- Mg3ScZn8 (P3m1): r²SCAN colour parameter L* 85, CIELAB a* 1, b* coordinate in CIELAB colour space -2, C* 2
- Be3Mn4O12Si3Te (P-43n): r²SCAN+U Be-site Vzz 0.00 ×10²¹ V/m², Mn-site Vzz 1.26 ×10²¹ V/m², asymmetry parameter of the electric field gradient at Mn 0.01, magnitude of the Mn quadrupole coupling constant 10.1 MHz, highest Mn NQR frequency 3.02 MHz, Si-site Vzz 0.56 ×10²¹ V/m²
- Ce4N8Pa3U (R-3m): r²SCAN Fermi-level DOS projected onto Ce 5d orbitals (per eV per Ce atom) 0.36, Fermi-level DOS projected onto Ce 4f orbitals (per eV per Ce atom) 0.89, Fermi-level DOS projected onto Pa 6d orbitals (per eV per Pa atom) 0.27, Fermi-level DOS projected onto Pa 5f orbitals (per eV per Pa atom) 0.67, Fermi-level DOS projected onto U 6d orbitals (per eV per U atom) 0.24, Fermi-level DOS projected onto U 5f orbitals (per eV per U atom) 1.57
- orthorhombic BFe3: r²SCAN average Fe Bader charge 0.29 e, average B Bader charge -0.87 e